Simulation summary

## CrBa3O6 (space group No. 36)
DFT-r2SCAN results
remark: signs depend on the cell's orientation
lattice-mediated part of the Pockels coefficient r33: 3.10 pm/V
lattice-mediated part of the Pockels coefficient r51: -1.97 pm/V
lattice-mediated part of the Pockels coefficient r13: -1.13 pm/V
lattice-mediated part of the Pockels coefficient r42: -2.82 pm/V
lattice-mediated part of the Pockels coefficient r23: 1.23 pm/V

## TmAl3(BO3)4 (space group R32)
DFT-r2SCAN results
remark: signs depend on the cell's orientation
lattice-mediated part of the Pockels coefficient r11: 0.64 pm/V
lattice-mediated part of the Pockels coefficient r41: 0.11 pm/V

## GaPSe3S (space group No. 1)
r2SCAN and r2SCAN+rVV10 results
remark: signs depend on the cell's orientation
lattice-mediated part of the Pockels coefficient r52: -1.67 pm/V
lattice-mediated part of the Pockels coefficient r41: -1.41 pm/V
lattice-mediated part of the Pockels coefficient r63: -0.52 pm/V
lattice-mediated part of the Pockels coefficient r51: 0.56 pm/V
lattice-mediated part of the Pockels coefficient r13: 0.17 pm/V
lattice-mediated part of the Pockels coefficient r23: -0.13 pm/V

## AlMgLiH6 (space group No. 150)
DFT-r2SCAN results
remark: signs depend on the cell's orientation
lattice-mediated part of the Pockels coefficient r41: -0.31 pm/V
lattice-mediated part of the Pockels coefficient r11: -0.14 pm/V

## ordered PbZr0.75Ti0.25O3 (space group No. 8)
DFT-r2SCAN results
remark: signs depend on the cell's orientation
lattice-mediated part of the Pockels coefficient r11: 11.3 pm/V
lattice-mediated part of the Pockels coefficient r42: -9.72 pm/V
lattice-mediated part of the Pockels coefficient r23: -5.10 pm/V
lattice-mediated part of the Pockels coefficient r33: -5.18 pm/V
lattice-mediated part of the Pockels coefficient r62: 3.55 pm/V
lattice-mediated part of the Pockels coefficient r53: 2.27 pm/V

## trizinc tellurate (Zn3TeO6) (space group No. 146)
DFT-r2SCAN results
remark: signs depend on the cell's orientation
lattice-mediated part of the Pockels coefficient r33: 1.54 pm/V
lattice-mediated part of the Pockels coefficient r13: 1.10 pm/V
lattice-mediated part of the Pockels coefficient r11: 0.37 pm/V
lattice-mediated part of the Pockels coefficient r22: 0.34 pm/V
lattice-mediated part of the Pockels coefficient r51: -0.09 pm/V
lattice-mediated part of the Pockels coefficient r41: -0.04 pm/V

## SrCaB5O9Cl·H2O (space group No. 1)
DFT-r2SCAN results
remark: signs depend on the cell's orientation
lattice-mediated part of the Pockels coefficient r42: 2.61 pm/V
lattice-mediated part of the Pockels coefficient r12: 2.60 pm/V
lattice-mediated part of the Pockels coefficient r62: -1.94 pm/V
lattice-mediated part of the Pockels coefficient r51: 1.04 pm/V
lattice-mediated part of the Pockels coefficient r32: 1.42 pm/V
lattice-mediated part of the Pockels coefficient r13: 0.87 pm/V

## ordered BeSiAs1.5P0.5 (space group No. 5)
DFT-r2SCAN results
remark: signs depend on the cell's orientation
lattice-mediated part of the Pockels coefficient r41: -0.15 pm/V
lattice-mediated part of the Pockels coefficient r61: 0.31 pm/V
lattice-mediated part of the Pockels coefficient r12: 0.31 pm/V
lattice-mediated part of the Pockels coefficient r63: -0.18 pm/V
lattice-mediated part of the Pockels coefficient r52: -0.20 pm/V
lattice-mediated part of the Pockels coefficient r43: -0.23 pm/V